Crystal, Theory, Remark, Phonon entropy S_ph (T = 300 K) [k_B per atom], Zero-point energy (ZPE) [meV/atom]
Fe₆₄Co₁₈B₁₀Ta₈ glass, r²SCAN, a learned potential made the glass, 3.39, 41.5
amorphous 42.9Ta₂O₅–45.7ZrO₂–11.4BaO (mol%), r²SCAN+rVV10, a learned potential made the glass, 2.43, 69.7
amorphous 56HfO₂–29.7SiO₂–14.3La₂O₃ (mol%), r²SCAN+rVV10, a learned potential made the glass, 2.41, 73.3
amorphous Si₁₁Te₅₇S₃₂, r²SCAN+rVV10, a learned potential made the glass; the alloy has partly unmixed, 4.99, 31.3
amorphous H₅₀Si₃₀N₂₀ (mass density 1.970 g cm⁻³), r²SCAN+rVV10, a learned potential made the glass, 1.156, 164
amorphous Si74Mg18La8 oxynitride with 27% N, r²SCAN+rVV10, a learned potential made the glass, 1.68, 98.0
amorphous C₇₂Si₂₁H₇ (mass density 1.979 g cm⁻³), r²SCAN+rVV10, a learned potential made the glass, 1.086, 144
amorphous Si62Y38 oxide, r²SCAN+rVV10, a learned potential made the glass, 2.00, 88.9
amorphous Ge₂₄Si₁₆Sb₁₅Te₄₅, r²SCAN+rVV10, a learned potential made the glass, 5.10, 26.5
amorphous 67.5ZrO₂–32.5Bi₂O₃ (mol%), r²SCAN+rVV10, a learned potential made the glass, 2.87, 58.4
amorphous Si45C22H22N11 at 2.372 g/cm³, r²SCAN+rVV10, a learned potential made the glass, 1.27, 125
amorphous 63ZnO-24In₂O₃-13Ga₂O₃ (mol%), r²SCAN+rVV10, a learned potential made the glass, 2.72, 60.8
amorphous 60.8HfO₂–13.9Nb₂O₅–12.7La₂O₃–12.7TiO₂ (mol%), r²SCAN+rVV10, a learned potential made the glass, 2.49, 66.6
amorphous 56B₂O₃–16.4Al₂O₃–17.2SiO₂–10.3MgO (mol%), r²SCAN+rVV10, a learned potential made the glass, 1.66, 117
Co₄₈Fe₃₀P₂₂ glass, r²SCAN, a learned potential made the glass, 3.32, 41.1
amorphous Ga₁₃Te₆₉Se₁₈, r²SCAN+rVV10, a learned potential made the glass, 5.75, 19.7
amorphous 59.4SiO₂–14.3B₂O₃–26.3ZrO₂ (mol%), r²SCAN+rVV10, a learned potential made the glass, 1.84, 101
amorphous 73.7HfO₂–11.7Ta₂O₅–14.5SiO₂ (mol%), r²SCAN+rVV10, a learned potential made the glass, 2.36, 73.3
amorphous Ge₁₄Se₄₈Te₃₈, r²SCAN+rVV10, a learned potential made the glass, 5.46, 22.8
amorphous 87SiO₂-10.2Y₂O₃-2.8B₂O₃ (mol%), r²SCAN+rVV10, a learned potential made the glass, 1.83, 98.9
amorphous Fe61Co27B12, r²SCAN, a learned potential made the glass, 3.19, 44.1
amorphous 53Ta₂O₅-47Nb₂O₅ (mol%), r²SCAN+rVV10, a learned potential made the glass; the cells have voids, 2.42, 71.7
Co₄₄Fe₃₆P₂₀ glass, r²SCAN, a learned potential made the glass, 3.39, 40.3
amorphous 62.4SiO₂–15.6B₂O₃–16.2ZnO–5.8CaO (mol%), r²SCAN+rVV10, a learned potential made the glass, 1.88, 104